| formula | space group | theory | result |
|---|---|---|---|
| GaCdSiN3 | Cc | r2SCAN | unit cell volume (Z = 4) 281.7 Å³ |
| Ge3Sn | P3m1 | PBEsol | unit cell volume 107.8 Å³; number of atoms in the cell 4 |
| Ga2Pt3Sr | P6/mmm | SevenNet-0 (machine-learned potential) | unit cell volume 113.7 Å³; number of atoms in the cell 6 |
| Ni8CoFe3 | C2/m | MACE-MPA-0 (machine-learned potential) | unit cell volume (Z = 2) 268.3 Å³ |
| Pb2Pt | I4/mcm | r2SCAN | unit cell volume 286.1 Å³; number of formula units Z 4 |
| Mn8PtPdCo2 | C2/m | MACE-MPA-0 (machine-learned potential) | unit cell volume (24 atoms) 303.0 Å³ |
| Ni3InSn4Sb | P3m1 | r2SCAN | unit cell volume (Z = 1) 181.0 Å³; volume per atom 20.11 Å³ |
| MoTiN2 | P-6 | PBEsol | unit cell volume 123.8 Å³; number of formula units Z 3 |
| Re3NbS4Se4 | Pm | PBE+D3(BJ) | unit cell volume (12 atoms) 224.0 Å³ |
| ScMg4PS4 | Cm | HSE06 | unit cell volume (Z = 8) 1434 Å³; volume per atom 17.92 Å³ |
| Sr2PbO4-type dicadmium stannate | - | LDA | unit cell volume (Z = 2) 173.3 Å³ |
| In3GaBi4 | I-42m | SOGGA11 | unit cell volume 587.0 Å³; number of formula units Z 2; volume per atom 36.69 Å³ |
| HgPd8Ge2 | C2/m | PBEsol | unit cell volume (22 atoms) 334.0 Å³ |
| bcc elemental iron | Im-3m | PBEsol | unit cell volume (2 atoms) 21.64 Å³ |
| Ta4BiKO4F16 | Pnn2 | r2SCANh | unit cell volume 861.6 Å³; number of formula units Z 2 |
| Rb2Cu2TiS4 | P42/mcm | r2SCAN | unit cell volume (18 atoms) 415.4 Å³ |
| NbMoN2 | P-3m1 | PW91 | unit cell volume 41.88 Å³; number of formula units Z 1; volume per atom 10.47 Å³ |
| ThKCs4P3 | C2/m | r2SCAN+rVV10 | unit cell volume 1477 Å³; number of formula units Z 4; volume per atom 41.02 Å³ |
| Cs6OI4 | R-3c | MACE-MPA-0 (machine-learned potential) | unit cell volume (hexagonal axes) 3401 Å³; number of formula units Z 6 |
| UBaP2 | R-3m | r2SCAN | unit cell volume (hexagonal axes) 340.3 Å³; number of atoms in the cell 12; volume per atom 28.36 Å³ |
| fcc iridium | - | PET-OMat-S (machine-learned potential) | unit cell volume 58.06 Å³; number of atoms in the cell 4 |
| Nb3Al3N8 | P-6 | PBE | unit cell volume (Z = 1) 199.9 Å³ |
| Co4AgSb12 | Im-3 | LDA | unit cell volume 715.4 Å³; number of atoms in the cell 34 |
| BiInNi2 | P4mm | LDA | unit cell volume 67.14 Å³; number of formula units Z 1; volume per atom 16.78 Å³ |
| Pb5C4Ge | R3m | LDA | unit cell volume (hexagonal axes, Z = 3) 606.4 Å³ |
| hexagonal gadolinium sesquioxide | - | PET-OMat-S+D3(BJ) (machine-learned potential) | unit cell volume (Z = 1) 70.59 Å³ |
| SnNbTiHf | P4mm | PET-OMat-S (machine-learned potential) | unit cell volume 78.96 Å³; number of formula units Z 1 |
| Nb6Cr | C2/m | HSE06 | unit cell volume (14 atoms) 237.6 Å³ |
| TaZr4Ge3 | I4/mcm | PBEsol | unit cell volume (32 atoms) 589.0 Å³ |
| In2MgPo4 | I-42m | HSE06 | unit cell volume 538.4 Å³; number of formula units Z 2 |
| MoSi5Ge6 | P3m1 | HISS | unit cell volume (Z = 1) 254.6 Å³ |
| Er3InO | Pm-3m | mBEEF | unit cell volume 109.7 Å³; number of formula units Z 1 |